formula & symmetry & theory & max. long-lived d moment (PM state) [μB] & largest unscreened (instantaneous) d-shell local moment [μB] & mass enhancement m*/m \\
\hline
Ti3SiC4 & P-6m2, hexagonal & PBEsol+DMFT & 0.045 & 1.517 & 1.086 \\